Computed values

According to r²SCAN, ZrH2Po (R3m) has a VB1–VB2 splitting of 0.59 eV. According to r2SCAN+rVV10, PdBa5Se4 (I4/mmm) has a VB1–VB2 splitting of 1.34 eV. According to r²SCAN, ZnFr3H5 (I4/mcm) has a VB1–VB2 splitting of 1.11 eV. According to r²SCAN, Ba4Zn3F14 (P-62m) has a VB1–VB2 splitting of 0.00 eV. At the r2SCAN+rVV10 level, AcLiCs2Cl6 (Fm-3m) shows a VB1–VB2 splitting of 0.00 eV. At the r2SCAN+rVV10 level, KTeS3 (P-1) shows a VB1–VB2 splitting of 0.28 eV. According to r²SCAN, TaRuAs (F-43m) has a VB1–VB2 splitting of 0.00 eV. At the r2SCAN+rVV10 level, Rb4ClF3 (Cmmm) shows a VB1–VB2 splitting of 0.09 eV.